Calculated properties

r2SCAN predicts that Mg3TeO6 in R3 (at 300 K) has a grain-interior phonon thermal conductivity parallel to a at 100 nm grain size of 6.9 W/(m K), a phonon thermal conductivity in the b direction inside one 100 nm grain of 6.9 W/(m K) and an intragranular κ_lat along the c axis (grain size 100 nm) of 6.3 W/(m K).